* orthorhombic GdY3Cu2O8 (Amm2, no. 38), [010] axis strained uniaxially by -1%: PBEsol longest distance from O to its first shell of neighbours 2.247 Å, mean transverse strain 0.216 %